First-principles data

| compound | symmetry | theory | E_f [eV atom⁻¹] |
|---|---|---|---|
| ordered Hf₀.₂₅Zr₀.₅Ti₀.₂₅N | P4/mmm, tetragonal | PBEsol | -1.87 |